monoclinic ordered ZnSnAs₀.₅P₁.₅ (C2), phosphorus vacancy defect (Vac_P), Wyckoff position 4c at (0.25, 0.26, 0.77), growth conditions giving the defect its lowest formation energy
functional: r2SCAN with HSE06 band edges
remark: further charges may be stable
formation energy with Fermi level at valence band top (charge 0): 1.35 eV
formation energy with Fermi level at valence band top (charge -1): 2.26 eV

B-Ta₂O₅, silicon on the tantalum site (Si_Ta), at the allowed chemical potentials that minimize its formation energy
functional: r2SCAN with HSE06 band edges
formation energy with Fermi level at valence band top (charge +1): 2.23 eV
formation energy with Fermi level at valence band top (charge -1): 4.34 eV

RbLiHfS3 (Cmcm), Rb-on-Li antisite, at the defect's most favorable μ limit
functional: r2SCAN with HSE06 band edges
remark: further charges may be stable
formation energy with Fermi level at valence band top (charge +2): 1.50 eV
formation energy with Fermi level at valence band top (charge 0): 3.54 eV

chalcopyrite-type CuPN₂, nitrogen vacancy defect (Vac_N), chemical potential limit: equilibrium with host decomposition phases
functional: r2SCAN with HSE06 band edges
formation energy with Fermi level at valence band top (charge -1): 4.41 eV
formation energy with Fermi level at valence band top (charge -2): 8.15 eV

Ga7AlP8 (F-43m), interstitial Ga, in the growth that favours it most
functional: r2SCAN with HSE06 band edges
remark: further charges may be stable
formation energy with Fermi level at valence band top (charge +2): 1.66 eV
formation energy with Fermi level at valence band top (charge +1): 2.28 eV
formation energy with Fermi level at valence band top (charge 0): 4.51 eV

monoclinic Au₂(Se₂O₅)(SeO₃)₂ (C2/c), nitrogen on the oxygen site (N_O), 8f (0.1, 0.01, 0.5), at equilibrium with the competing phases the host would decompose into
functional: r2SCAN with HSE06 band edges
formation energy with Fermi level at valence band top (charge +3): 1.85 eV
formation energy with Fermi level at valence band top (charge +2): 2.40 eV
formation energy with Fermi level at valence band top (charge +1): 3.39 eV
formation energy with Fermi level at valence band top (charge 0): 4.07 eV
formation energy with Fermi level at valence band top (charge -1): 6.35 eV

cubic SrTiO₃, iron on the strontium site (Fe_Sr), at the allowed chemical potentials that minimize its formation energy
functional: r2SCAN with HSE06 band edges
remark: The perfect crystal gains by a distortion that a defect or a carrier set off in another calculation, so it is probably unstable at 0 K, and these numbers are for the undistorted form
formation energy with Fermi level at valence band top (charge 0): 1.45 eV
formation energy with Fermi level at valence band top (charge -1): 4.59 eV

CsHoCdTe3 (Cmcm), Te vacancy, site 8f at 0 0.38 0.54, in the growth that favours it most
functional: r2SCAN+rVV10 with HSE06 band edges
remark: further charges may be stable
formation energy with Fermi level at valence band top (charge +2): 0.35 eV
formation energy with Fermi level at valence band top (charge +1): 0.87 eV
formation energy with Fermi level at valence band top (charge 0): 1.42 eV

tetragonal KCdSb (P4/nmm), carbon on the antimony site (C_Sb), at the allowed chemical potentials that minimize its formation energy
functional: r2SCAN+rVV10 with HSE06 band edges
formation energy with Fermi level at valence band top (charge +1): 4.58 eV
formation energy with Fermi level at valence band top (charge 0): 4.07 eV
formation energy with Fermi level at valence band top (charge -1): 4.38 eV

rhombohedral Ag₂Ta₄O₁₁ (R-3c), silver interstitial (Agᵢ), chemical potential limit: equilibrium with host decomposition phases
functional: r2SCAN with HSE06 band edges
formation energy with Fermi level at valence band top (charge +1): -0.55 eV
formation energy with Fermi level at valence band top (charge -1): 6.97 eV

tetragonal AgCuGa₂Se₄ (I-4), strontium on the silver site (Sr_Ag), at the allowed chemical potentials that minimize its formation energy
functional: r2SCAN with HSE06 band edges
formation energy with Fermi level at valence band top (charge +1): 1.04 eV
formation energy with Fermi level at valence band top (charge 0): 2.33 eV

hexagonal MoS₂ (P6₃/mmc), chlorine on the sulfur site (Cl_S), at the allowed chemical potentials that minimize its formation energy
functional: r2SCAN+rVV10 with HSE06 band edges
remark: further charges may be stable; The perfect crystal gains by a distortion that a defect or a carrier set off in another calculation, so it is probably unstable at 0 K, and these numbers are for the undistorted form
formation energy with Fermi level at valence band top (charge +1): 0.47 eV
formation energy with Fermi level at valence band top (charge -1): 3.34 eV

double perovskite Sr₂MgMoO₆ (I4/m), molybdenum antisite on the magnesium site (Mo_Mg), at the allowed chemical potentials that minimize its formation energy
functional: r2SCAN with HSE06 band edges
remark: further charges may be stable
formation energy with Fermi level at valence band top (charge +4): -12.66 eV
formation energy with Fermi level at valence band top (charge +3): -9.69 eV
formation energy with Fermi level at valence band top (charge +2): -6.27 eV
formation energy with Fermi level at valence band top (charge +1): -3.17 eV

pyrochlore Sc2Si2O7 (Fd-3m), Ni on Sc's site, in the growth that favours it most
functional: r2SCAN with HSE06 band edges
formation energy with Fermi level at valence band top (charge +1): 1.08 eV
formation energy with Fermi level at valence band top (charge 0): 1.39 eV
formation energy with Fermi level at valence band top (charge -1): 2.74 eV
formation energy with Fermi level at valence band top (charge -2): 7.38 eV
formation energy with Fermi level at valence band top (charge -3): 13.07 eV

orthorhombic LaV₂O₆(IO₃) (Pbcm), oxygen interstitial (Oᵢ), chemical potential limit: equilibrium with host decomposition phases
functional: r2SCAN with HSE06 band edges
remark: further charges may be stable
formation energy with Fermi level at valence band top (charge -2): 6.61 eV

dolomite CaMg(CO₃)₂, cobalt on the magnesium site (Co_Mg), at the allowed chemical potentials that minimize its formation energy
functional: r2SCAN with HSE06 band edges
formation energy with Fermi level at valence band top (charge +2): -2.15 eV
formation energy with Fermi level at valence band top (charge +1): -1.85 eV
formation energy with Fermi level at valence band top (charge -1): 5.41 eV